rhombohedral PbFe$_{2}$O(BO$_{3}$)$_{2}$ (space group R32) by r²SCAN+U → m$_{e}$* (DOS) 28 m0, electron effective density of states (Nc) at room temperature 3.7e+21 per cm³, energy distance to the next-lowest conduction band with the same spin orientation 0.00 eV, m$_{h}$* 5.2 m0, m$_{h}$* (DOS) 9.3 m0, 300 K effective density of valence-band states N$_{V}$ 7.1e+20 per cm³
triclinic CaRuO$_{4}$ (space group P-1) by r2SCAN → m$_{e}$* (DOS) 16 m0, electron effective density of states (Nc) at room temperature 1.6e+21 per cm³, energy distance to the next-lowest conduction band with the same spin orientation 0.06 eV, m$_{h}$* 10 m0, m$_{h}$* (DOS) 13 m0, 300 K effective density of valence-band states N$_{V}$ 1.2e+21 per cm³
KYP4O12 (space group C2/c) by r2SCAN → m$_{e}$* (DOS) 0.53 m0, electron effective density of states (Nc) at room temperature 9.6e+18 per cm³, gap to the next-higher conduction band 0.41 eV, m$_{h}$* 8.7 m0, m$_{h}$* (DOS) 11 m0, 300 K effective density of valence-band states N$_{V}$ 9.2e+20 per cm³
orthorhombic Sr$_{2}$GaAsTe$_{5}$ (space group Cmc2$_{1}$) by r²SCAN+rVV10 → m$_{e}$* (DOS) 0.32 m0, electron effective density of states (Nc) at room temperature 4.5e+18 per cm³, gap to the next-higher conduction band 0.18 eV, m$_{h}$* 0.39 m0, m$_{h}$* (DOS) 1.6 m0, 300 K effective density of valence-band states N$_{V}$ 4.9e+19 per cm³